First-principles data

trigonal CsPuVCl$_6$ [P312] by r2SCAN+U+rVV10 -> nearest neighbours (V–Cl) 2.51 Å, nearest neighbours (Pu–Cl) 2.72 Å, nearest neighbours (Cs–Cl) 3.42 Å
tetragonal Rb$_2$FeSbF$_6$ [I4/mmm] by r2SCAN+U -> nearest neighbours (Fe–F) 1.95 Å, nearest neighbours (Sb–F) 2.18 Å, nearest neighbours (Rb–F) 3.09 Å
tetragonal Nb$_4$VRh$_5$ [P4/mmm] by r2SCAN -> nearest neighbours (V–Rh) 2.59 Å, nearest neighbours (Nb–Rh) 2.78 Å
Th2OsBr2 [R-3m] by r2SCAN+rVV10 -> nearest neighbours (Th–Os) 2.83 Å, nearest neighbours (Th–Br) 3.15 Å
orthorhombic Nd$_2$Rh$_3$Ge$_5$ [Ibam] by r2SCAN -> nearest neighbours (Rh–Ge) 2.41 Å, nearest neighbours (Nd–Ge) 3.01 Å
monoclinic Zr$_4$Al$_2$S [C2/m] by r2SCAN -> nearest neighbours (Zr–S) 2.49 Å, nearest neighbours (Al–Al) 2.55 Å
PtCu4Au5 [P4/mmm] by r2SCAN -> nearest neighbours (Cu–Au) 2.66 Å, nearest neighbours (Pt–Au) 2.85 Å
monoclinic CaIrGaAl [C2/m] by r2SCAN -> nearest neighbours (Ir–Al) 2.50 Å, nearest neighbours (Ir–Ga) 2.56 Å, nearest neighbours (Ca–Ir) 2.91 Å
orthorhombic Ca$_2$NiIrSb$_2$ [Ibam] by r2SCAN -> nearest neighbours (Ni–Sb) 2.59 Å, nearest neighbours (Ir–Sb) 2.71 Å, nearest neighbours (Ca–Ir) 3.05 Å
tetragonal Ba$_3$Sn$_2$O$_7$ [I4/mmm] by r2SCAN -> nearest neighbours (Sn–O) 2.06 Å, nearest neighbours (Ba–O) 2.65 Å
Zr11Sb18 [I-42d] by r2SCAN -> nearest neighbours (Zr–Sb) 2.83 Å
trigonal Zr$_2$NiAu$_3$Al$_2$ [P3m1] by r2SCAN -> nearest neighbours (Ni–Al) 2.54 Å, nearest neighbours (Au–Al) 2.64 Å, nearest neighbours (Zr–Ni) 2.70 Å, nearest neighbours (Zr–Au) 2.73 Å
tetragonal Mg$_2$Pd$_6$Au [P4$_2$/mnm] by r2SCAN -> nearest neighbours (Mg–Pd) 2.73 Å, nearest neighbours (Pd–Au) 2.79 Å
tetragonal CoRuSn$_4$ [I422] by r2SCAN -> nearest neighbours (Co–Ru) 2.73 Å, nearest neighbours (Co–Sn) 2.79 Å
orthorhombic TiNb$_2$Mo$_3$ [Cmmm] by r2SCAN -> nearest neighbours (Nb–Mo) 2.75 Å, nearest neighbours (Ti–Mo) 2.77 Å
monoclinic V$_3$O$_5$F [Pm] by r2SCAN+U -> nearest neighbours (V–O) 1.73 Å, nearest neighbours (V–F) 2.01 Å